Simulation summary

According to MS1, InBN2 (I-42d) has a computed smallest direct gap of 2.088 eV.
At the r²SCAN level, BaRhIrSi2 (I-4m2) shows an elastic tensor component C11 of 207 GPa, an elastic tensor component C12 of 82.6 GPa, an elastic tensor component C13 of 45.9 GPa, an elastic tensor component C33 of 73.9 GPa, an elastic tensor component C44 of 52.9 GPa and an elastic tensor component C66 of 101 GPa.
At the r²SCAN level, Na5SiO3N (P21/m) shows a bulk elastic modulus of 53 GPa.
According to GGA-PBEsol, Sr2GaTe4 (P21/m) has a near-Fermi-level density of states (DOS, window half-width ≈ 0.4 eV) of 0.097 states/eV per atom.
According to r²SCAN, Fr2AgGa3F12 (R-3m) has a principal component of the electric field gradient at the francium site of -5.29 ×10²¹ V/m², a η of the EFG at Fr of 0.00, a principal component of the electric field gradient at the silver site of 2.66 ×10²¹ V/m², a η of the EFG at Ag of 0.00, a principal component of the electric field gradient at the gallium site of -8.30 ×10²¹ V/m² and a η of the EFG at Ga of 0.06.
According to MACE-MPA-0+D3(BJ) (machine-learned potential), Rb3ReO4 (Imm2) (+1.2% uniaxial strain along [001]) (remark: doubtful: it relaxed to a cell whose proportions differ from the given one's by over 8%) has an elastic strain energy of 0.310 meV/atom and a longitudinal stress in uniaxial tension (+) or compression (−) of 0.368 GPa.
According to r2SCAN+rVV10, the Hf3Si2(100)/LaAsTe(001) interface (remark: this method failed a lab check: work of separation) has a work of separation per unit area of 2.07 J/m2.
According to GAM, the (010) surface of Zn3SeTe2 (Cc) (film 6.3 angstroms in thickness) has a computed Eg of 1.73 eV.